DFT results

crystal	space group	case	functional	remark	result
trigonal CaTiTeO₆	P312	Ti on the Ca site	r²SCAN with HSE06 band edges	-	unpaired electrons (charge +2) 0.00; unpaired electrons (charge +1) 1; unpaired electrons (charge 0) 0.00
orthorhombic Ba₄YAsO₈	Cmmm	-	SevenNet-0 (machine-learned potential)	-	bulk modulus 87 GPa
orthorhombic La₅RuSi₂	Pbam	-	DFT (r2SCAN)	-	field gradient Vzz (Ru) 13.1 ×10²¹ V/m²; field gradient's asymmetry (Ru) 0.71; quadrupole coupling size (Ru) 146 MHz; highest NQR line (Ru) 40.5 MHz; field gradient Vzz (Si) 1.19 ×10²¹ V/m²; field gradient's asymmetry (Si) 0.04
rhombohedral CaPtGe₂	R-3m	-	MACE-MPA-0 (machine-learned potential)	without LO-TO splitting	top optical phonon 175 cm⁻¹
Mg2RhIrO6	R3	at 600 K	DFT (r2SCAN)	-	median free path (heat carriers) 24 nm; median speed (heat carriers) 3.4 km/s; median lifetime (heat carriers) 6.3 ps
trigonal InGa₂N₂As	P3m1	-	DFT-PBEsol	-	energy of formation -0.1 eV per atom
tetragonal Ca₃LaGa₄	P4/mmm	-	DFT (r2SCAN)	-	unscreened plasma energy of free electrons 5.05 eV; least unscreened plasma energy over polarisations 4.89 eV; lowest plasmon 11.29 eV; plasmonic quality −ε1/ε2 at 633 nm 0.36; sunlight absorbed by an opaque piece 36 %; daylight through a 10 nm film 24 %
hexagonal Sr₂Ca₃V₃O₁₃	P6₃/m	-	r²SCAN+U	-	density 3.63 g/cm³; energy above competing phases 20 meV/atom